Mg2Pd2Si3 (space group C2/m) by r²SCAN → spectral width of the hyperbolic regime 0.00 eV, mean imaginary part of the interband dielectric function from 800 to 2500 nm 28
Y3Au3Zn8 (space group C2/m) by r²SCAN → spectral width of the hyperbolic regime 0.00 eV, mean imaginary part of the interband dielectric function from 800 to 2500 nm 48